Electrons in Ba4Zn3F14 (P-62m) was studied in r2SCAN + SOC, where its absolute Seebeck coefficient S(T = 900 K) at doping level N = 1e+18 cm⁻³ equals -569 μV/K, its absolute Seebeck coefficient S(T = 900 K) at doping level N = 1e+19 cm⁻³ equals -372 μV/K, its absolute Seebeck coefficient S(T = 900 K) at doping level N = 1e+20 cm⁻³ equals -185 μV/K and its absolute Seebeck coefficient S(T = 900 K) at doping level N = 1e+21 cm⁻³ equals -56 μV/K.

HfZr5Rh6 (C2/m) was studied in DFT-r2SCAN, where its electronic DOS at the Fermi energy equals 0.42 per eV per atom.